First-principles data

With r²SCAN, we obtain for SrMgSn (Pnma) a permittivity at 633 nm (ε1) of 17 and a permittivity at 633 nm (ε2) of 26. Calculations on SnAuY (P63mc) with r²SCAN yield a permittivity at 633 nm (ε1) of 20 and a permittivity at 633 nm (ε2) of 30. Calculations on Cu3Pd2Sr3 (Cmcm) with r²SCAN yield a permittivity at 633 nm (ε1) of -2.3 and a permittivity at 633 nm (ε2) of 11. Calculations on AlAuMg (Pnma) with r²SCAN yield a permittivity at 633 nm (ε1) of -12 and a permittivity at 633 nm (ε2) of 13. Calculations on Pd5RhSc2 (Pbam) with r²SCAN yield a permittivity at 633 nm (ε1) of 15 and a permittivity at 633 nm (ε2) of 17. Calculations on SnAu2Y (P63/mmc) with r²SCAN yield a permittivity at 633 nm (ε1) of 3.5 and a permittivity at 633 nm (ε2) of 22. With r²SCAN, we obtain for MgCuIn2 (Cmcm) a permittivity at 633 nm (ε1) of -16 and a permittivity at 633 nm (ε2) of 32. Calculations on Ni5CaSi3 (Cmcm) with r²SCAN yield a permittivity at 633 nm (ε1) of -5.7 and a permittivity at 633 nm (ε2) of 19. With r²SCAN, we obtain for IrYSi3 (I4mm) a permittivity at 633 nm (ε1) of 0.70 and a permittivity at 633 nm (ε2) of 25. Calculations on MoV2B2 (P4/mbm) with r²SCAN yield a permittivity at 633 nm (ε1) of 7.3 and a permittivity at 633 nm (ε2) of 25. Calculations on Ir2SrAs2 (I4/mmm) with r²SCAN yield a permittivity at 633 nm (ε1) of 5.2 and a permittivity at 633 nm (ε2) of 13. Calculations on Ti2CuGa (P4/mmm) with r²SCAN yield a permittivity at 633 nm (ε1) of 0.20 and a permittivity at 633 nm (ε2) of 16.